Simulation summary

BeCdSn2As4 [I-4]; r2SCAN; shear modulus 34 GPa; Young's modulus of elasticity 86 GPa
BaCaPd4 [F-43m]; r2SCAN; shear modulus 29.2 GPa; Young's modulus of elasticity 79.0 GPa; Poisson coefficient 0.35; volumetric mass density 8.26 g cm⁻³; bulk modulus under hydrostatic loading 89.8 GPa; elastic anisotropy index Aᵁ 0.40
SrMnOSe [P21/m]; r2SCAN; shear modulus 17.8 GPa; Young's modulus of elasticity 46.8 GPa; Poisson coefficient 0.32; volumetric mass density 4.42 g cm⁻³; bulk modulus under hydrostatic loading 40.9 GPa; elastic anisotropy index Aᵁ 1.1
monoclinic BiHg4S2Cl5 [P21]; r2SCAN+rVV10; shear modulus 9.0 GPa; Young's modulus of elasticity 24.0 GPa; Poisson coefficient 0.34; volumetric mass density 6.18 g cm⁻³; bulk modulus under hydrostatic loading 23.9 GPa; elastic anisotropy index Aᵁ 0.16
cubic VCoRhSn [F-43m]; r2SCAN; shear modulus 62 GPa; Young's modulus of elasticity 167 GPa
monoclinic Y2AlTeSeBr3Cl2 [C2/c]; r2SCAN; shear modulus 5 GPa; Young's modulus of elasticity 13 GPa
monoclinic CuMgGaTe3 [Cm]; r2SCAN+rVV10; shear modulus 20 GPa; Young's modulus of elasticity 53 GPa
orthorhombic Y2Rh5B4 [Fmmm]; r2SCAN; shear modulus 96.2 GPa; Young's modulus of elasticity 249 GPa; Poisson coefficient 0.29; volumetric mass density 8.23 g cm⁻³; bulk modulus under hydrostatic loading 198 GPa; elastic anisotropy index Aᵁ 0.29
tetragonal Ta3Nb4Zn [P4/mmm]; r2SCAN; shear modulus 45.6 GPa; Young's modulus of elasticity 126 GPa; Poisson coefficient 0.38; volumetric mass density 11.6 g cm⁻³; bulk modulus under hydrostatic loading 181 GPa; elastic anisotropy index Aᵁ 0.26
orthorhombic MnUO4 [Cmmm]; r2SCAN; shear modulus 56 GPa; Young's modulus of elasticity 149 GPa
monoclinic CaV5O7 [P21/m]; r2SCAN+U; shear modulus 83.2 GPa; Young's modulus of elasticity 216 GPa; Poisson coefficient 0.30; volumetric mass density 4.99 g cm⁻³; bulk modulus under hydrostatic loading 180 GPa; elastic anisotropy index Aᵁ 0.26
tetragonal Mn3NiIr12 [P4/mmm]; r2SCAN; shear modulus 169 GPa; Young's modulus of elasticity 425 GPa; Poisson coefficient 0.26; volumetric mass density 19 g cm⁻³; bulk modulus under hydrostatic loading 292 GPa; elastic anisotropy index Aᵁ 0.38